With DFT-LDA, we obtain for CuAl2-type iron digermanide a unit cell volume (12 atoms) of 160.9 Å³.
With DFT (PBEsol), we obtain for TlCaSbCl6 (space group P312) a unit cell volume of 282.3 Å³, a number of atoms in the cell of 9 and a volume per atom of 31.37 Å³.
Calculations on SnZn2SeS3 (space group Cm) with M06-SX yield a unit cell volume of 322.8 Å³ and a number of atoms in the cell of 14.
Calculations on Sn2PtCaO6 (space group Cmmm) with HSE06 hybrid DFT yield a unit cell volume (Z = 2) of 252.2 Å³.
Calculations on CuSrSi3 (space group I4mm) with OFR2 yield a unit cell volume (10 atoms) of 177.4 Å³.
With revTPSS, we obtain for CdAgSb (space group F-43m) a unit cell volume of 282.6 Å³, a number of formula units Z of 4 and a volume per atom of 23.55 Å³.
Calculations on Ge5HfN8 (space group R-3m) with DFT-LDA yield a unit cell volume (hexagonal axes, 42 atoms) of 435.2 Å³.
With DFT (PBEsol), we obtain for Pb5Mg3S7Se (space group R3m) a unit cell volume (hexagonal axes) of 1097 Å³, a number of atoms in the cell of 48 and a volume per atom of 22.85 Å³.
Calculations on TlAuS2 (space group P4212) with HSE06 hybrid DFT yield a unit cell volume of 210.7 Å³, a number of atoms in the cell of 8 and a volume per atom of 26.34 Å³.
With r2SCANh, we obtain for CuLu3SiS7 (space group R3) a unit cell volume (hexagonal axes) of 807.1 Å³ and a number of atoms in the cell of 36.
Calculations on AgCuAuSn (space group Pmmm) with r2SCAN+rVV10 yield a unit cell volume (Z = 1) of 68.22 Å³.
Calculations on Mo9Ge (space group C2/m) with DFT (PBEsol) yield a unit cell volume (Z = 4) of 606.4 Å³.